First-principles data

Crystal	Symmetry	Functional	Unit cell volume (Z = 4) [Å³]
Bi1 Br1 Ca2	I41/amd	r²SCAN	520.2